DFT results

r²SCAN+rVV10 gives rhombohedral BiAuS2 (R-3m, no. 166) a cell volume (hexagonal axes, 12 atoms) of 335.9 Å³.
DFT-PBEsol gives rhombohedral CdTlAsSe (R3m, no. 160) a cell volume (hexagonal axes, 12 atoms) of 351.7 Å³.